Calculated properties

AgCuGa3Ni3 [Pmm2] / r²SCAN / unit cell volume (Z = 1): 104.0 Å³
K2BaO2 [P-4m2] / r2SCAN+rVV10 / volume of the conventional unit cell (Z = 1): 114.2 Å³